PtW in Pmma by PET-OMat-S (machine-learned potential) → lowest optical phonon at the zone centre (negative if imaginary) 84.25 cm⁻¹
C(100) (Fd3̄m) with a Lu(0001) (P6₃/mmc) overlayer by r2SCAN+rVV10 → shortest distance across 2.17 Å
Cl₈Co₂CsRb in P1̄ by r2SCAN+U+rVV10 → largest spin moment within a sphere 2.85 μB
sodium tetrafluoroaurate in I4/mcm by HSE06 hybrid DFT → electronic permittivity 2.38, refractive index 1.54, birefringence 0.044, reflectance below the gap 0.046, electronic polarisability 6.19 Å³ per formula unit
Cd₄Se₃Te in P4̄3m, lithium substitutional on cadmium (LiCd) by DD-RSH-CAM (remark: further charges may be stable) → transition level above valence band (+1/-1) 0.41 eV, transition level below conduction band (+1/-1) 1.43 eV
CsTl5O8 in C2/m by r2SCAN shifted to the HSE06 gap → computed onset above band gap 0.36 eV, onset of direct absorption at 10 per μm 2.46 eV, direct absorption at 589 nm 5.1 per μm, efficiency of an ideal solar cell 0.5 μm thick by direct absorption 22.6 %
Mn2Fe2Ni2GaAl in P-4m2 by r2SCAN + spin-orbit coupling → orbital moments (spins along b, Ni) 0.024 μB, orbital moments (spins along a, Ni) 0.024 μB
CoLa₂O₆Pt (010) in P2₁/c, 5.8 Å film by DFT (PBEsol) → work function 4.53 eV
C₅H₄O₃ in P2₁/c by r2SCAN+rVV10 shifted to the HSE06 gap → refractive index at long wavelengths 1.71, electronic permittivity 2.94, refractive index at 589 nm 1.75, birefringence at long wavelengths 0.368, birefringence at 589 nm 0.405, Abbe number 27
CuTlO2 in R-3m by BEEF-vdW → density of states within about 0.2 eV of the Fermi level 0.799 states/eV per atom, mean Fermi velocity 1.391 10⁵ m/s
Cl₆CsMnNp in Imma by r2SCAN+U → field gradient Vzz (Cs) 3.24 ×10²¹ V/m², field gradient's asymmetry (Cs) 0.95, quadrupole coupling size (Cs) 0.268 MHz, highest NQR line (Cs) 0.052 MHz, field gradient Vzz (Mn) -3.63 ×10²¹ V/m², field gradient's asymmetry (Mn) 0.01
B₂MgO₆Zr in C2/c by r2SCAN meta-GGA → volume 9.0 Å³ per atom
PdSb₃ in Im3̄ by r2SCAN+rVV10 → field gradient Vzz (Pd) -0.71 ×10²¹ V/m², field gradient's asymmetry (Pd) 0.00, quadrupole coupling size (Pd) 11.3 MHz, highest NQR line (Pd) 3.38 MHz, field gradient Vzz (Sb) 8.00 ×10²¹ V/m², field gradient's asymmetry (Sb) 0.82
C14H14N4O6 in P-1 by r2SCAN+rVV10 shifted to the HSE06 gap → onset of direct absorption at 1 per μm 3.25 eV, computed onset above band gap 0.04 eV, onset of direct absorption at 10 per μm 3.44 eV, direct absorption at 589 nm 0.00 per μm, efficiency of an ideal solar cell 0.5 μm thick by direct absorption 2.3 %
NiW₇ in I4/mmm by EAM (force field) → lowest optical phonon at the zone centre (negative if imaginary) 124.4 cm⁻¹
As₂Bi₄S₃ in P3̄m1, holes by r2SCAN + spin-orbit coupling (remark: The undoped crystal's own electrons and holes change the coefficient by 10 μV/K or more up to 10¹⁹ per cm³ at 300 K, up to 10²⁰ at 600 K and up to 10²⁰ at 900 K, and the second set's often at heavier doping and lower temperature too. Those values hang on the gap, and on giving electrons and holes the same relaxation time. r2SCAN usually makes a gap too narrow. HSE06 gives these bands a gap of 0.10 eV) → Seebeck coefficient at 900 K (doping 1e+21 per cm³) 150 μV/K
GeTi in Cmcm by r2SCAN meta-GGA → field gradient Vzz (Ti) -1.17 ×10²¹ V/m², field gradient's asymmetry (Ti) 0.42, quadrupole coupling size (Ti) 6.97 MHz, highest NQR line (Ti) 1.47 MHz, field gradient Vzz (Ge) -5.68 ×10²¹ V/m², field gradient's asymmetry (Ge) 0.70
CsNiCl3-type caesium cadmium bromide, cesium vacancy (VCs) by r2SCAN+rVV10 with HSE06 band edges (remark: further charges may be stable) → unpaired electrons (charge +1) 0.00, unpaired electrons (charge 0) 1, unpaired electrons (charge -1) 0.00
Pb₃SSe₂ in P3̄m1 by r2SCAN meta-GGA → lowest optical phonon at the zone centre (negative if imaginary) 32.62 cm⁻¹
MgSe₃TeZn₃ in Amm2 by DFT (PBEsol) → lowest optical phonon at the zone centre (negative if imaginary) 47.53 cm⁻¹
Bi₂Ti₃Zr₂ in C2/m by r2SCAN meta-GGA → states at Fermi level with spin-orbit coupling 0.44 per eV per atom
La₂S₅Zr in Pnma, at 600 K by r2SCAN meta-GGA → cubic forces at classical thermal displacements percent of harmonic 21, four phonon percent of heat carrying phonons scattering 14, tunnelling percent of conductivity 28
BiFe₃Y₃ in P6₃/m by r2SCAN meta-GGA → mean Bader basin volume (Y) 19.0 Å³, mean Bader basin volume (Fe) 19.7 Å³, mean Bader basin volume (Bi) 45.6 Å³
Ag₅Al₂ in C2/c by r2SCAN meta-GGA → colour CIELAB (L*) 83, colour CIELAB (a*) 5, colour CIELAB (b*) 2, colour CIELAB (C*) 6